Computed values

According to r2SCAN + spin-orbit coupling, InCrSe2 (space group R3m) has an orbital moments (spins along a, In) of 0.001 μB.